DFT results

| Compound | Symmetry | Functional | Remark | Result |
|---|---|---|---|---|
| MgCu2GeTe2Se2 | Fmm2 | N12 | - | unit cell volume (32 atoms) 801.7 Å³; volume per atom 25.05 Å³ |
| C3H9ClSn | P21/m | rVV10 | - | unit cell volume 319.8 Å³; number of atoms in the cell 28 |
| CdHgNa7 | F222 | r2SCAN | - | unit cell volume (Z = 4) 1170 Å³ |
| HgO (mercury monoxide) | P4_122 | r²SCAN+D4 | - | unit cell volume (8 atoms) 153.0 Å³ |
| h-FeLuO3 | P6_3cm | r2SCAN | - | unit cell volume 358.8 Å³; number of formula units Z 6 |
| As2Te2Se | Immm | PBEsol | - | unit cell volume 255.2 Å³; number of atoms in the cell 10 |
| Al2Ag4La | I4/mmm | MACE-MPA-0 (machine-learned potential) | - | unit cell volume 275.6 Å³; number of atoms in the cell 14; volume per atom 19.69 Å³ |
| Ba4AlSi3 | C2/m | r2SCAN | - | unit cell volume 1064 Å³; number of formula units Z 4 |
| Pt3Mo | P6_3/mmc | GAM | - | unit cell volume (8 atoms) 124.6 Å³; volume per atom 15.58 Å³ |
| AlInP2 | P-4m2 | PET-OMAD-S (machine-learned potential) | - | unit cell volume 91.06 Å³; number of formula units Z 1 |
| Cu2In4Ni | I4/mmm | r2SCAN | - | unit cell volume 250.6 Å³; number of atoms in the cell 14 |
| SrSi2 (strontium disilicide) | P4_132 | PET-OMat-S (machine-learned potential) | - | unit cell volume 282.3 Å³; number of formula units Z 4 |
| MnCdCl4 | R-3m | r²SCAN+U+rVV10 | - | unit cell volume (hexagonal axes, Z = 3) 428.0 Å³ |
| cubic antiperovskite SnBa3O | - | PBE0-1/3 | - | unit cell volume (5 atoms) 163.3 Å³ |
| SnPt2Ca2Si | P2_1 | r2SCAN | - | unit cell volume (12 atoms) 285.6 Å³; volume per atom 23.80 Å³ |
| ZrB12 (zirconium dodecaboride) | Fm-3m | B3LYP | - | unit cell volume 406.1 Å³; number of atoms in the cell 52 |
| PbSnCu4S6 | Cm | r2SCAN | - | unit cell volume (24 atoms) 494.3 Å³ |
| InAu4Sc | Cmmm | HSE03 | - | unit cell volume 222.2 Å³; number of formula units Z 2; volume per atom 18.52 Å³ |
| NbB4 | P6_3/mmc | r2SCAN | - | unit cell volume 87.89 Å³; number of atoms in the cell 10 |
| AgAuS | P21/m | r²SCAN+rVV10 | - | unit cell volume (Z = 2) 131.3 Å³ |
| PdCa2O4 | Cmmm | vdW-DF3-opt1 | - | unit cell volume (14 atoms) 198.1 Å³; volume per atom 14.15 Å³ |
| Ir2NiO6 | P4_2/mnm | r2SCAN | - | unit cell volume 184.7 Å³; number of formula units Z 2; volume per atom 10.26 Å³ |
| Al3AgIr2Zr3 | P-62m | PET-MAD-S 1.6 (machine-learned potential) | - | unit cell volume (9 atoms) 158.6 Å³ |
| delafossite silver nickel oxide | R-3m | r²SCAN+U | - | unit cell volume (hexagonal axes) 137.6 Å³; number of atoms in the cell 12; volume per atom 11.47 Å³ |
| LuCu6S8 | Fm-3m | PBEsol | - | unit cell volume 1301 Å³; number of formula units Z 4 |
| NiAs-type chromium(II) telluride | - | PBE | - | unit cell volume (Z = 2) 93.17 Å³ |
| NiMn3Ba4As4N2 | P1 | PBEsol | doubtful | unit cell volume 286.7 Å³; number of atoms in the cell 14 |
| SrFe2HfO6 | R32 | PBEsol | - | unit cell volume (hexagonal axes) 317.5 Å³; number of atoms in the cell 30 |
| Pd6Ti2ZrMg3 | Immm | HSE06 | - | unit cell volume (Z = 2) 388.5 Å³ |
| C6H12AgN2O8 | P-1 | HSE06+D3(BJ) | - | unit cell volume (29 atoms) 275.4 Å³ |
| Zn4Ni15Mn | P4/mmm | r2SCAN | - | unit cell volume 220.6 Å³; number of atoms in the cell 20 |
| ZrSi4C5 | R3m | r²SCAN+D3(BJ) | - | unit cell volume (hexagonal axes, Z = 3) 341.1 Å³; volume per atom 11.37 Å³ |